First-principles data

We ran DFT (r2SCAN) on tetragonal Cu5NiCo2 (space group I4/mmm, no. 139) and found that its conventional cell volume (16 atoms) is 182.3 Å³. When TiV2RuN2 (space group Imm2) is calculated with hybrid DFT (HSE06), the conventional cell volume is 127.8 Å³ and the number of formula units Z is 2. When Hf2SiGe (space group Amm2) is calculated with PET-OMAD-S (machine-learned potential), the conventional cell volume (8 atoms) is 138.2 Å³ and the volume per atom is 17.27 Å³. When trigonal Ga2AlP2As (space group P3m1, no. 156) is calculated with GFN1-xTB (tight binding), the conventional cell volume is 134.4 Å³, the number of atoms in the cell is 6 and the volume per atom is 22.41 Å³. When tetragonal PtS is calculated with DFT (LDA), the conventional cell volume (4 atoms) is 72.26 Å³. We ran DFT (r2SCAN) on rhombohedral La2Rh3As (space group R-3m, no. 166) and found that its conventional cell volume (hexagonal axes) is 339.8 Å³ and its number of formula units Z is 3. We ran DFT-PBEsol on orthorhombic Ti3SiC (space group Pnma, no. 62) and found that its conventional cell volume is 263.0 Å³, its number of atoms in the cell is 20 and its volume per atom is 13.15 Å³. We ran TM on AlB2-type CrB2 and found that its conventional cell volume (3 atoms) is 22.78 Å³. When cubic MgPo (space group F-43m, no. 216) is calculated with DFT (r2SCAN), the conventional cell volume (Z = 4) is 295.0 Å³ and the volume per atom is 36.87 Å³. When orthorhombic BaSnRuO5 (space group Pbam, no. 55) is calculated with hybrid DFT (HSE06), the conventional cell volume is 454.1 Å³ and the number of formula units Z is 4. When tetragonal Ni3Co4 (space group I4/mmm, no. 139) is calculated with MACE-MPA-0 (machine-learned potential), the conventional cell volume is 153.1 Å³ and the number of atoms in the cell is 14. We ran DFT-PBEsol on Mg2GaSbN4 (space group Pmn21) and found that its conventional cell volume is 206.1 Å³, its number of atoms in the cell is 16 and its volume per atom is 12.88 Å³. We ran DFT (r2SCAN) on monoclinic Sc31SbO32(O2)16 (space group Cm, no. 8) and found that its conventional cell volume (Z = 2) is 2041 Å³. We ran MACE-MPA-0 (machine-learned potential) on tetragonal Sr2ZrHfO6 (space group P4mm, no. 99) and found that its conventional cell volume is 145.7 Å³ and its number of formula units Z is 1. We ran DFT (r2SCAN) on monoclinic Cs3Mn4Fe2Sb6 (space group C2/m, no. 12) and found that its conventional cell volume is 930.0 Å³ and its number of atoms in the cell is 30. We ran DFT-PBEsol on CsLiHgF6 (space group P-31c) and found that its conventional cell volume (18 atoms) is 333.8 Å³ and its volume per atom is 18.54 Å³.